NbVPt2 (P4/mmm) by PET-OMat-S (machine-learned potential) → unit-cell volume 184.7 Å³, number of atoms in the cell 12
MnI₂·2H₂O (No. 119) by r2SCAN+rVV10 → unit cell volume 297.9 Å³, number of formula units Z 2, volume per atom 16.55 Å³
WS₄ (No. 7) by r2SCAN+rVV10 → unit cell volume 556.0 Å³, number of atoms in the cell 20, volume per atom 27.80 Å³
BiSbS₃ (No. 12) by rVV10 → conventional cell volume 525.2 Å³, number of atoms in the cell 20, volume per atom 26.26 Å³
ZnLiCl₃ (No. 12) by rVV10 → unit cell volume 449.1 Å³, number of formula units Z 4, volume per atom 22.46 Å³
TlCs₆Te₂ (No. 166) by DFT-PBE → unit cell volume (hexagonal axes, 54 atoms) 3349 Å³
Mo₃N₂ (No. 12) by DFT (r2SCAN) → unit cell volume 223.6 Å³, number of formula units Z 4
ordered CdSe₀.₂₅Te₀.₇₅ (No. 156) by Stillinger-Weber (force field) → unit-cell volume 258.7 Å³, number of atoms in the cell 8
BaPbTiSnO6 (Imm2) by SevenNet-l3i5 (machine-learned potential) → unit-cell volume (20 atoms) 308.7 Å³
Al₂In₄Sb₃As₃ (No. 115) by DFT-PBEsol → volume of the unit cell (12 atoms) 353.7 Å³
AgTi2(PO4)3 (R-3c) by DFT (r2SCAN) → unit cell volume (hexagonal axes, Z = 6) 1393 Å³
InLuS₃ (No. 186) by r2SCAN+rVV10 → unit cell volume (Z = 2) 246.0 Å³, volume per atom 24.60 Å³
FeLa₄Sb₂S₁₀ (No. 57) by revPBE+D3 → volume of the unit cell 1448 Å³, number of formula units Z 4
Ba₂Ge₃Sn (No. 25) by DFT-PBEsol → conventional cell volume 174.6 Å³, number of formula units Z 1
Nd₃Te₄ (No. 220) by HSE06+D3 → cell volume (28 atoms) 807.5 Å³, volume per atom 28.84 Å³
B2 AgMg (Pm-3m) by PET-MAD-S 1.6 (machine-learned potential) → cell volume 35.94 Å³, number of formula units Z 1
Ruddlesden-Popper barium orthoplumbate by DFT (r2SCAN) → cell volume V 248.6 Å³, number of atoms in the cell 14
BaMgS2O8 (R-3) by SCAN+rVV10 → unit cell volume (hexagonal axes) 442.8 Å³, number of atoms in the cell 36
HgMg3S2Se2 (P3m1) by MACE-MPA-0 (machine-learned potential) → unit cell volume 209.7 Å³, number of formula units Z 1
cubic spinel zinc indate by DFT (r2SCAN) → conventional cell volume 711.0 Å³, number of atoms in the cell 56
Sn₄CuPd (No. 123) by PET-OMat-S (machine-learned potential) → unit cell volume (Z = 1) 138.9 Å³
GaIn₃S₄ (No. 121) by DFT-PBE → cell volume 403.8 Å³, number of formula units Z 2
SnMg₂SiAs₄ (No. 82) by r2SCAN+rVV10 → cell volume V 403.7 Å³, number of formula units Z 2
RhFeKS₃ (No. 11) by DFT (r2SCAN) → volume of the unit cell 247.9 Å³, number of formula units Z 2